First-principles data

At the r2SCAN level, LaMg8Cu4 in I4/mmm shows a ρλ figure of merit along the worst transport axis of 15.4 ×10⁻¹⁶ Ω m².